DFT results

Calculations on Sr2Ag4GaSn3 (space group P-4m2) with r2SCAN yield an optical dielectric constant (real part, 633 nm) of -8.3 and an imaginary permittivity ε″ at 633 nm of 7.7.